DFT results

formula, space group, method, mean Bader atomic volume of barium [Å^3], mean Bader atomic volume of silver [Å^3], mean Bader atomic volume of zinc [Å^3], mean Bader atomic volume of aluminum [Å^3]
orthorhombic BaAg₂ZnAl, "Imm2, no. 44", r²SCAN, 27.0, 25.1, 21.6, 18.7